First-principles data

| Compound | Symmetry | System | Functional | cRPA Hubbard U for the frontier d bands [eV] | Frontier d-band interaction-to-bandwidth ratio U/W (cRPA) | Energy cost of moving an electron between two ions divided by the hopping broadening of its orbitals |
|---|---|---|---|---|---|---|
| Cs2V5O13 | I4mm | bands: r2scan | constrained RPA (on r²SCAN's bands without spin) | 1.9 | 3.28 | 3.38 |